r2SCAN predicts that TaPd2Au6 (space group C2/m) has an energy above hull (E_hull) of 53 meV per atom, a cohesive energy per atom of 4.21 eV per atom, a density of states at the Fermi level of 0.58 per eV per atom, a γ_bare of 12.33 mJ/(mol K²), a mass density of 17.25 g/cm^3 and a formation energy with SOC of -0.144 eV per atom.